Simulation summary

[r²SCAN shifted to the HSE06 gap] Na4O4Pu [C2/m]: calculated onset above band gap = 0.01 eV, onset of direct absorption at 10 per μm = 5.21 eV, direct absorption at 589 nm = 0.00 per μm, efficiency of an ideal solar cell 0.5 μm thick by direct absorption = 9.4 %
[r²SCAN+rVV10 shifted to the HSE06 gap] Cs2Na2PuS4 [C2/m]: calculated onset above band gap = 0.07 eV, onset of direct absorption at 10 per μm = 2.38 eV, direct absorption at 589 nm = 0.55 per μm, efficiency of an ideal solar cell 0.5 μm thick by direct absorption = 19.5 %
[r²SCAN+rVV10 shifted to the HSE06 gap] CeFrTe2 [R-3m]: calculated onset above band gap = 1.18 eV, onset of direct absorption at 10 per μm = 3.57 eV, direct absorption at 589 nm = 0.00 per μm, efficiency of an ideal solar cell 0.5 μm thick by direct absorption = 6.3 %
[r²SCAN shifted to the HSE06 gap] AlCuGe2S6 [C2/c]: calculated onset above band gap = 0.19 eV, onset of direct absorption at 10 per μm = 2.78 eV, direct absorption at 589 nm = 0.00 per μm, efficiency of an ideal solar cell 0.5 μm thick by direct absorption = 9.9 %
[r²SCAN+U shifted to the HSE06 gap] NASICON-type Fe2Na4O12P3: calculated onset above band gap = 0.00 eV, onset of direct absorption at 10 per μm = 0.41 eV, direct absorption at 589 nm = 0.00 per μm
[r²SCAN shifted to the HSE06 gap] Cu2HfS4Tl2 [C2/m]: calculated onset above band gap = 0.29 eV, onset of direct absorption at 10 per μm = 2.63 eV, direct absorption at 589 nm = 2.0 per μm, efficiency of an ideal solar cell 0.5 μm thick by direct absorption = 23.3 %
[r²SCAN+U shifted to the HSE06 gap] Mn2NbO12V3 [P1]: calculated onset above band gap = 0.10 eV, onset of direct absorption at 10 per μm = 3.04 eV, direct absorption at 589 nm = 0.00 per μm, efficiency of an ideal solar cell 0.5 μm thick by direct absorption = 11.7 %
[r²SCAN+rVV10 shifted to the HSE06 gap] ordered Cs0.5Rb1.5Te [P-4m2]: calculated onset above band gap = 0.38 eV, onset of direct absorption at 10 per μm = 3.49 eV, direct absorption at 589 nm = 0.00 per μm, efficiency of an ideal solar cell 0.5 μm thick by direct absorption = 4.3 %
[r²SCAN+rVV10 shifted to the HSE06 gap] HoLa2Te6Tl3 [C2/m] (remark: 4f levels left out): calculated onset above band gap = 1.18 eV, onset of direct absorption at 10 per μm = 2.86 eV, direct absorption at 589 nm = 0.022 per μm, efficiency of an ideal solar cell 0.5 μm thick by direct absorption = 6.4 %
[r²SCAN shifted to the HSE06 gap] Y3RuO7 [C2221]: calculated onset above band gap = 0.26 eV, onset of direct absorption at 10 per μm = 3.00 eV, direct absorption at 589 nm = 0.00 per μm, efficiency of an ideal solar cell 0.5 μm thick by direct absorption = 10.6 %
[r²SCAN+rVV10 shifted to the HSE06 gap] BiKMg [P4/nmm]: calculated onset above band gap = 0.08 eV, onset of direct absorption at 10 per μm = 2.23 eV, direct absorption at 589 nm = 7.2 per μm, efficiency of an ideal solar cell 0.5 μm thick by direct absorption = 28.6 %
[r²SCAN+rVV10 shifted to the HSE06 gap] ordered Mg0.5Hg0.5Se [Pmn21]: calculated onset above band gap = 0.07 eV, onset of direct absorption at 10 per μm = 2.54 eV, direct absorption at 589 nm = 6.7 per μm, efficiency of an ideal solar cell 0.5 μm thick by direct absorption = 30.1 %
[r²SCAN+U+rVV10 shifted to the HSE06 gap] Br6RbTiTl2 [P-1]: calculated onset above band gap = 1.16 eV, onset of direct absorption at 10 per μm = 3.81 eV, direct absorption at 589 nm = 0.00 per μm, efficiency of an ideal solar cell 0.5 μm thick by direct absorption = 2.5 %
[r²SCAN shifted to the HSE06 gap] alpha-Zn3P2 [P42/nmc]: calculated onset above band gap = 0.87 eV, onset of direct absorption at 10 per μm = 2.57 eV, direct absorption at 589 nm = 1.2 per μm, efficiency of an ideal solar cell 0.5 μm thick by direct absorption = 12.3 %
[r²SCAN+U shifted to the HSE06 gap] O3V2 [Iba2]: calculated onset above band gap = 0.24 eV, onset of direct absorption at 10 per μm = 2.83 eV, direct absorption at 589 nm = 0.00 per μm, efficiency of an ideal solar cell 0.5 μm thick by direct absorption = 11.0 %
[r²SCAN shifted to the HSE06 gap] CeThN3H [P3m1]: calculated onset above band gap = 0.20 eV, onset of direct absorption at 10 per μm = 2.47 eV, direct absorption at 589 nm = 0.00 per μm, efficiency of an ideal solar cell 0.5 μm thick by direct absorption = 12.7 %